r²SCAN+rVV10 with HSE06 band edges predicts that tetragonal ZrO₂(101)/trigonal HfS₂(0001) has a valence offset (film less substrate) of -0.769 eV and a conduction offset (film less substrate) of 3.08 eV. r²SCAN+rVV10 with HSE06 band edges predicts that L-Mg₂NF(001)/cubic ZnSe(110) has a valence offset (film less substrate) of 0.36 eV and a conduction offset (film less substrate) of 1.69 eV. r²SCAN+rVV10 with HSE06 band edges gives Fm-3m SrO(100) on I-42d CaGeN2(100) a valence offset (film less substrate) of -0.774 eV and a conduction offset (film less substrate) of -0.00827 eV. r²SCAN+rVV10 with HSE06 band edges predicts that cubic BaTe(100)/cubic Sc₂O₃(100) has a valence offset (film less substrate) of 2.40 eV and a conduction offset (film less substrate) of -1.24 eV. r²SCAN+rVV10 with HSE06 band edges gives Ibam SiSe2(110) on I4/mmm Bi2O2Se(103) a valence offset (film less substrate) of -0.749 eV and a conduction offset (film less substrate) of 0.960 eV. r²SCAN+rVV10 with HSE06 band edges gives stannite Ag₂ZnSnS₄(001)/tetragonal WO₃(001) a valence offset (film less substrate) of 1.71 eV and a conduction offset (film less substrate) of 1.38 eV. r²SCAN+rVV10 with HSE06 band edges predicts that cubic SrO(100)/α-Cr₂O₃(011̄2) has a valence offset (film less substrate) of -0.796 eV and a conduction offset (film less substrate) of -0.566 eV. r²SCAN+rVV10 with HSE06 band edges predicts that orthorhombic Ca₃VN₃(010)/orthorhombic RuGa₂(010) has a valence offset (film less substrate) of -0.867 eV and a conduction offset (film less substrate) of 0.451 eV. Experimentally, the interface of AlN with ZnO has a valence band offset of 0.4 eV (in size, film, ZnO grown by plasma-enhanced MBE, XPS) and a conduction band offset of 3.3 eV (AlN's edge is the higher, film, ZnO grown by plasma-enhanced MBE, XPS). DFT-HSE06 gives P63mc AlN(0001)B on P63mc ZnO(0001)A, fit 3 (remark: this method missed its lab check) a valence offset (film less substrate) of -0.43 eV and a conduction offset (film less substrate) of 2.68 eV. r²SCAN+rVV10 with HSE06 band edges predicts that P41212 SiO2(101) on R-3c TeO3(0001) has a valence offset (film less substrate) of 0.59 eV and a conduction offset (film less substrate) of 5.00 eV. r²SCAN+rVV10 gives zinc-blende ZnTe(110)/cubic InAs(110) a valence offset (film less substrate) of -0.01 eV. r²SCAN+rVV10 with HSE06 band edges predicts that rhombohedral RbLaO₂(101̄4)/orthorhombic Sr₂Ge(001) has a valence offset (film less substrate) of -3.10 eV and a conduction offset (film less substrate) of 0.86 eV. r²SCAN+rVV10 with HSE06 band edges predicts that cubic NaCl(100)/tetragonal Cu₂ZnGeSe₄(001) has a valence offset (film less substrate) of -3.16 eV and a conduction offset (film less substrate) of 2.73 eV. r²SCAN+rVV10 with HSE06 band edges gives trigonal Cs₂PtC₂(112̄0)/tetragonal MgF₂(101) a valence offset (film less substrate) of 6.48 eV and a conduction offset (film less substrate) of -1.64 eV. r²SCAN+rVV10 with HSE06 band edges predicts that cubic NaBr(100)/cubic CsPbBr₃(100) has a valence offset (film less substrate) of -2.09 eV and a conduction offset (film less substrate) of 2.23 eV. r²SCAN+rVV10 with HSE06 band edges gives cubic GeTe(100)/tetragonal SnO(001) a valence offset (film less substrate) of 0.180 eV and a conduction offset (film less substrate) of 0.219 eV. r²SCAN+rVV10 with HSE06 band edges predicts that benitoite-type BaTiSi₃O₉(0001)/orthorhombic BaPdS₂(010) has a valence offset (film less substrate) of -2.43 eV and a conduction offset (film less substrate) of 1.44 eV. r²SCAN+rVV10 with HSE06 band edges predicts that I-42m Cu2CdSnTe4(001) on F-43m SiC(100) has a valence offset (film less substrate) of 2.07 eV and a conduction offset (film less substrate) of 0.36 eV. r²SCAN+rVV10 with HSE06 band edges predicts that orthorhombic Sb₂S₃(100)/orthorhombic Bi₂S₃(100) has a valence offset (film less substrate) of 0.324 eV. r²SCAN+rVV10 with HSE06 band edges gives eulytite-type Bi₄Ge₃O₁₂(100)/orthorhombic GeAsSe(001) a valence offset (film less substrate) of -1.58 eV. r²SCAN+rVV10 with HSE06 band edges predicts that trigonal SrZn₂As₂(0001)/β-PbF₂(111) has a valence offset (film less substrate) of 3.67 eV and a conduction offset (film less substrate) of -0.666 eV. r²SCAN+rVV10 with HSE06 band edges gives cubic InP(110)/cubic AlAs(110) a valence offset (film less substrate) of 0.21 eV. r²SCAN+rVV10 with dielectric-dependent hybrid r²SCAN band edges gives cubic AlP(111)A/cubic GaAs(111)B, lattice match 3 (remark: not checked against measurements) a valence offset (film less substrate) of -1.36 eV. r²SCAN+rVV10 with HSE06 band edges gives orthorhombic Sr₂PdO₃(001)/trigonal La₂O₃(0001) a valence offset (film less substrate) of 0.78 eV and a conduction offset (film less substrate) of -2.47 eV. r²SCAN+rVV10 with HSE06 band edges predicts that tetragonal Rb₂HgO₂(001)/cubic RuS₂(100) has a valence offset (film less substrate) of 1.15 eV and a conduction offset (film less substrate) of 2.80 eV. r²SCAN+rVV10 with HSE06 band edges gives Pm-3m KMgF3(100) on P4/nmm Ba2OTe(001) a valence offset (film less substrate) of -5.12 eV and a conduction offset (film less substrate) of 2.27 eV. r²SCAN+rVV10 with HSE06 band edges predicts that Fm-3m KCl(100) on P-3m1 CaCd2Sb2(10-11) has a valence offset (film less substrate) of -4.73 eV and a conduction offset (film less substrate) of 1.29 eV. r²SCAN+rVV10 with HSE06 band edges predicts that wurtz-kesterite Ag₂ZnSiS₄(010)/hexagonal SrTa₄O₁₁(101̄2) has a valence offset (film less substrate) of 2.19 eV and a conduction offset (film less substrate) of 0.26 eV. r²SCAN+rVV10 with HSE06 band edges gives cubic SiGe(110)/tetragonal CdZnTe₂(100) [zincblende (110)] a valence offset (film less substrate) of 0.873 eV and a conduction offset (film less substrate) of 0.352 eV. When the interface of Si with GaP is measured, the valence band offset is 0.8 eV (Si's edge is the higher, (110) face, amorphous or crystalline Si on GaP(110), photoemission). r²SCAN+rVV10 predicts that cubic GaP(110)/cubic Si(110) has a valence offset (film less substrate) of -0.39 eV. r²SCAN+rVV10 with HSE06 band edges gives tetragonal Ba₂OTe(001)/tetragonal Ga₂AsP(001) [zincblende (100)] a valence offset (film less substrate) of -0.59 eV and a conduction offset (film less substrate) of 0.06 eV. r²SCAN+rVV10 with HSE06 band edges gives λ-NdBO₃(101)/tetragonal HfO₂(001) (remark: 4f levels left out) a valence offset (film less substrate) of 1.04 eV and a conduction offset (film less substrate) of 1.16 eV.